Computed values

[r²SCAN+rVV10] hexagonal NbN(10-10)/monoclinic Cu2SiS3(010) interface: shortest distance across the interface = 1.77 Å, dipole potential step across the interface = 0.435 eV
[HSE06 + SOC] interface of InGaP (68.75% In) with InAsP (50% P) (substrate: InP(001)): electron barrier from In0.6875Ga0.3125P into InAs0.5P0.5 = -0.314 eV, hole barrier from In0.6875Ga0.3125P into InAs0.5P0.5 = -0.181 eV, computed band gap Eg of In0.6875Ga0.3125P = 1.329 eV, computed band gap Eg of InAs0.5P0.5 = 0.834 eV
[r²SCAN+rVV10] hexagonal MoTe2(0001)/monoclinic Sc2Si2O7(010) interface: ideal work of separation = 0.445 J m⁻², shortest distance across the interface = 3.05 Å, dipole potential step across the interface = -0.0659 eV
[r²SCAN + SOC] triclinic BiTaO4, mobile holes (h⁺): peak thermoelectric power factor per relaxation time at 300 K = 7.2 ×10¹⁰ W/(m K² s), peak thermoelectric power factor per relaxation time at 600 K = 12 ×10¹⁰ W/(m K² s), peak thermoelectric power factor per relaxation time at 900 K = 16 ×10¹⁰ W/(m K² s)
[r²SCAN+rVV10] BeTiO3 (space group R-3c): density ρ = 3.88 g cm⁻³, energy relative to the most stable decomposition products = 138 meV/atom, E_coh = 6.57 eV atom⁻¹
[r²SCAN+rVV10] Ge2SeS (space group R3m): Pugh ratio (K/G) = 1.83, P-wave velocity VP = 3.06 km s⁻¹, shear sound velocity = 1.72 km s⁻¹, average acoustic velocity = 1.92 km s⁻¹, Debye characteristic temperature = 195 K, theoretical minimum κL = 0.42 W m-1 K-1
[r²SCAN+rVV10] K2GeTe4 (space group P2_1/c): electron effective mass at 4° from the normal to the bc plane = 0.49 m0, electron effective mass along the b axis = 0.58 m0, effective electron mass at 4° to the c direction = 2.5 m0
[r²SCAN] Pd6Pt2Bi (space group C2/m): modulus of rigidity = 39.2 GPa, tensile modulus = 110 GPa, transverse contraction ratio = 0.40, density ρ = 14.3 g cm⁻³, bulk modulus B = 178 GPa, universal anisotropic index = 1.5
[r²SCAN + SOC] Ag3BO3 (space group R-3c), mobile holes (h⁺) (remark: The undoped crystal's own electrons and holes change the coefficient by 10 μV/K or more up to 10¹⁸ per cm³ at 900 K, and the second set's often at heavier doping and lower temperature too. Those values hang on the gap, and on giving electrons and holes the same relaxation time. r2SCAN usually makes a gap too narrow. HSE06 gives these bands a gap of 2.20 eV): absolute Seebeck coefficient S(T = 300 K) at doping level N = 1e+18 cm⁻³ = 724 uV/K, absolute Seebeck coefficient S(T = 300 K) at doping level N = 1e+19 cm⁻³ = 526 uV/K, absolute Seebeck coefficient S(T = 300 K) at doping level N = 1e+20 cm⁻³ = 327 uV/K, absolute Seebeck coefficient S(T = 300 K) at doping level N = 1e+21 cm⁻³ = 125 uV/K
[r²SCAN] NaCl-type GdBi: E_form = -1.1 eV atom⁻¹
[GGA-PBEsol] BaV4O6 (space group P4/mmm): bulk modulus B = 215 GPa
[r²SCAN] BiSc2IrO8 (space group Cmmm): Bi-projected mean phonon frequency = 148 cm⁻¹, Sc-projected mean phonon frequency = 265 cm⁻¹, Ir-projected mean phonon frequency = 208 cm⁻¹, O-projected mean phonon frequency = 435 cm⁻¹